Simulation summary

Formula & Symmetry & Method & Result \\
\hline
cubic Ti-Rh-Cu-Zn compound TiRhCuZn & F-43m, no. 216 & DFT-r2SCAN & plasma energy ħω_p 4.41 eV; Fermi velocity vF (rms) 3.49 ×10⁵ m/s; ρλ 9.43 ×10⁻¹⁶ Ω m² \\
triclinic silver copper fluoride (Ag5CuF6) & P-1, no. 2 & DFT-r2SCAN & plasma energy ħω_p 2.11 eV; Fermi velocity vF (rms) 3.46 ×10⁵ m/s; ρλ 41.5 ×10⁻¹⁶ Ω m²; smallest principal plasma frequency 2.01 eV; maximum Drude plasma frequency 2.28 eV; ρλ along the most favorable axis 35.9 ×10⁻¹⁶ Ω m² \\